DFT results

Calculations on TaWTiRu (F-43m) with DFT-r2SCAN yield a cell volume (Z = 4) of 248.7 Å³ and a volume per atom of 15.55 Å³.
Calculations on Na4CoTeO6 (P2/c) with r²SCAN+U yield a cell volume of 277.9 Å³ and a number of atoms in the cell of 24.
With DFT-r2SCAN, we obtain for InGa2AlP4 (I-4) a cell volume (16 atoms) of 344.7 Å³ and a volume per atom of 21.55 Å³.
Calculations on HfRuAl (Cmcm) with DFT-r2SCAN yield a cell volume (12 atoms) of 201.5 Å³ and a volume per atom of 16.79 Å³.
Calculations on Sc$_{2}$BaTe$_{4}$ (Cccm, No. 66) with DFT-HSE06 yield a cell volume of 1105 Å³, a number of atoms in the cell of 28 and a volume per atom of 39.45 Å³.
Calculations on Pd$_{8}$Zr (Immm, No. 71) with DFT-r2SCAN yield a cell volume (18 atoms) of 277.5 Å³.
Calculations on NiCo$_{4}$Fe (P3m1, No. 156) with DFT-r2SCAN yield a cell volume of 65.16 Å³ and a number of formula units Z of 1.
With MACE-MPA-0 (machine-learned potential), we obtain for Ge$_{2}$CdZnO$_{4}$ (Cm, No. 8) a cell volume of 256.9 Å³ and a number of formula units Z of 2.